Computed values

## C34H24Cl2O6 [P-1]
HSE06 results
theoretical band-gap energy: 3.3 eV

## PrK2CsSb2O6 [P-3]
r2SCAN+rVV10 results
remark: 4f levels left out
theoretical band-gap energy: 3.3 eV

## ordered Al0.75Ga0.25SF [P3m1]
SCAN results
theoretical band-gap energy: 4.1 eV

## OsCeSr2O6 [P2_1/c]
r2SCAN results
theoretical band-gap energy: 0.1 eV

## ThRb2I4Cl2 [C2/m]
r2SCAN+rVV10 results
theoretical band-gap energy: 3.6 eV

## CsLi2S3H3 [P2_1/m]
HSE06 results
theoretical band-gap energy: 4.8 eV

## InZn2Rh3 [P4/mmm]
HSE06 results
theoretical band-gap energy: 0.0 eV

## orthorhombic molybdic oxide
HSE06 results
remark: it relaxed far from the starting structure
theoretical band-gap energy: 3.5 eV
expt.: optical gap = 3.1 eV (α, orthorhombic, powder, 298 K, approximate, UV-Vis diffuse reflectance)

## Ta3Mn5Co3Zn [P3m1]
LDA results
theoretical band-gap energy: 0.0 eV

## Be2CaN2 [I4/mcm]
HSE06 results
theoretical band-gap energy: 3.7 eV

## Pd3Rh2Fe2 [R3m]
PBEsol results
theoretical band-gap energy: 0.0 eV

## aluminium bromide [P2_1/c]
r2SCAN+D3 results
theoretical band-gap energy: 4.7 eV

## Mn3B4 [Immm], -2.4% biaxial strain in the (100) plane, other dimensions held
r2SCAN results
theoretical band-gap energy: 0.0 eV
expt.: unstrained Mn3B4 (Immm): band gap = 0 eV (metallic, no gap)

## Fe2CoNi2 [R-3m], (10-11) surface, 8.5 Å film
PBEsol results
theoretical band-gap energy: 0.0 eV

## Sc4Au3Sn [R-3m]
r2SCAN results
theoretical band-gap energy: 0.0 eV

## AgSn4P6O24 [P-1]
HSE06 results
theoretical band-gap energy: 1.2 eV

## ordered Rb0.25K0.5Na0.25Br [P2/m], +3% biaxial strain in the (001) plane, other dimensions held
PBEsol results
theoretical band-gap energy: 3.9 eV

## TaTlO3 [Pm-3m]
r2SCAN+rVV10 results
theoretical band-gap energy: 0.9 eV

## Fe2BaTeO6 [Cmc2_1]
r2SCAN results
theoretical band-gap energy: 2.0 eV

## Zn2Au5Cu2 [C2/m]
r2SCAN results
theoretical band-gap energy: 0.0 eV

## HfRh6Sn [P4/mmm]
HSE06 results
theoretical band-gap energy: 0.0 eV

## ordered Al0.5Ga0.5N [Cm]
GLLB-SC results
theoretical band-gap energy: 4.6 eV

## Mn2Rb3Br8 [R-3m]
HSE06 results
theoretical band-gap energy: 0.0 eV

## Ce2KSe3 [P6_3/mmc]
HSE06 results
theoretical band-gap energy: 0.0 eV